{"formula": "Er3Ag2Ga9", "sg": "Immm", "xc": "r²SCAN", "unit cell volume [Å³]": 518.0, "number of atoms in the cell": 28}
{"formula": "cubic FePd", "sg": "Pm-3m, #221", "xc": "EAM (force field)", "remark": "not the ground state", "unit cell volume [Å³]": 26.29, "number of formula units Z": 1, "volume per atom [Å³]": 13.15}
{"formula": "monoclinic Sb4SeTe5", "sg": "P2/m, #10", "xc": "PBE+D3(BJ)", "unit cell volume [Å³]": 306.3, "number of atoms in the cell": 10}
{"formula": "tetragonal Na2O4Te", "sg": "I4/mmm, #139", "xc": "PET-OMat-S (machine-learned potential)", "unit cell volume [Å³]": 189.0, "number of atoms in the cell": 14}
{"formula": "orthorhombic As4Ga3In2Sb", "sg": "Imm2, #44", "xc": "WC", "unit cell volume [Å³]": 531.2, "number of formula units Z": 2}
{"formula": "Mn3WO6", "sg": "R-3", "xc": "r²SCAN", "remark": "not the ground state", "unit cell volume (hexagonal axes) [Å³]": 711.2, "number of formula units Z": 6, "volume per atom [Å³]": 11.85}
{"formula": "cubic Mg3O4Ti", "sg": "Pm-3m, #221", "xc": "r²SCAN", "unit cell volume [Å³]": 77.12, "number of atoms in the cell": 8}
{"formula": "trigonal BBaGaO4", "sg": "P3, #143", "xc": "PBEsol", "unit cell volume [Å³]": 96.95, "number of atoms in the cell": 7, "volume per atom [Å³]": 13.85}
{"formula": "trigonal PbTe2Zn", "sg": "P3m1, #156", "xc": "rev-vdW-DF2", "unit cell volume [Å³]": 256.3, "number of atoms in the cell": 8}
{"formula": "cubic W", "sg": "Fd-3m, #227", "xc": "vdW-DF3-opt2", "unit cell volume (24 atoms) [Å³]": 396.9}
{"formula": "orthorhombic As4Tb3Zr", "sg": "Cmmm, #65", "xc": "PET-OMat-S (machine-learned potential)", "unit cell volume (Z = 2) [Å³]": 378.4, "volume per atom [Å³]": 23.65}
{"formula": "tetragonal AgNiPt4", "sg": "P4/mmm, #123", "xc": "PBEsol", "unit cell volume [Å³]": 87.05, "number of atoms in the cell": 6}